DFT results

We ran DFT (r2SCAN) on PdSb and found that its relative volume of formation is -11.33 %, its heat of formation (ΔH_form) is -84.16 kJ/mol, its E(compound) − E(competing phases) is -6.58 kJ/mol, its modulus of elasticity in tension is 92.500 GPa, its bulk modulus is 114.8 GPa and its shear modulus is 33.8 GPa.